{"compound": "Ba3MgNb2O9", "space_group": "P-3m1", "system": "Tb on Ba's site, site 1a at 0 0 0", "method": "r²SCAN with HSE06 band edges", "remark": "further charges may be stable; 4f levels left out", "(+/0) donor level above the valence band [eV]": 3.82}
{"compound": "MoZnSr₂O₆", "space_group": "I4/m, no. 87", "system": "v_O, site 8h at 0.22 0.3 0", "method": "DD-RSH-CAM", "remark": "further charges may be stable", "(2+/+) double donor level above the valence band [eV]": 3.73, "(2+/+) double donor level below the conduction band [eV]": 0.97}